Computed values

formula & symmetry & theory & vibrational entropy at 50 K [J/(mol K)] & vibrational entropy at 100 K [J/(mol K)] & vibrational entropy at 200 K [J/(mol K)] & vibrational entropy at 298 K [J/(mol K)] & vibrational entropy at 600 K [J/(mol K)] & vibrational entropy at 1000 K [J/(mol K)] \\
\hline
YAlO2S & P4mm & r²SCAN & 3.0 & 17.0 & 55.0 & 89.5 & 165.0 & 226.0 \\
NaBiO2 & C2/c & r²SCAN & 15.2 & 40.8 & 84.8 & 117.6 & 182.4 & 232.0 \\
Y2W2O7 & C2/m & r2SCAN+U & 14 & 57 & 148 & 226 & 393 & 526 \\
Sr$_6$ScCr(BO$_3$)$_6$ & #148 & r2SCAN+U & 32 & 138 & 371 & 563 & 995 & 1363 \\
BaSiP$_2$ & #15 & r2SCAN+rVV10 & 16.0 & 42.0 & 85.6 & 118.4 & 183.2 & 232.8 \\
orthorhombic SrCuO$_2$ & - & r²SCAN & 6.0 & 25.2 & 64.4 & 95.6 & 158.8 & 208.4 \\
Zn$_2$As$_2$O$_7$ & #15 & r²SCAN & 19 & 64 & 154 & 228 & 387 & 518 \\
Tl$_2$Sr$_3$I$_8$ & #12 & r2SCAN+rVV10 & 222 & 407 & 620 & 746 & 972 & 1138 \\